DFT results

Fm-3m Cu(100) on I41md NbP(001), fit 2; r2SCAN+rVV10; shortest interatomic distance across the interface: 2.43 angstrom
Y₂BiO₂(101)/Tm₂O₂S(011̄1) interface; r2SCAN+rVV10; shortest interatomic distance across the interface: 2.16 angstrom; interface dipole Δ: -0.580 eV
YGe₃(010)/MoB(001) interface; r2SCAN+rVV10; shortest interatomic distance across the interface: 2.16 angstrom
YCu₅(0001)/MgB₄(100) interface; r2SCAN+rVV10; shortest interatomic distance across the interface: 2.03 angstrom
Ta₂N(101̄0)/LaGaO₃(110) interface; r2SCAN+rVV10; shortest interatomic distance across the interface: 1.96 angstrom; interface dipole Δ: 1.32 eV
Ag(100)/monoclinic HfO₂(111̄) interface; r2SCAN+rVV10; shortest interatomic distance across the interface: 2.20 angstrom; interface dipole Δ: 0.373 eV
hexagonal NbN(101̄0)/SrHfO₃(010) interface; r2SCAN+rVV10; shortest interatomic distance across the interface: 2.20 angstrom; interface dipole Δ: 1.45 eV
CaTi₂O₄(021)/AlSb(110) interface; r2SCAN+rVV10; shortest interatomic distance across the interface: 1.83 angstrom; interface dipole Δ: -0.51 eV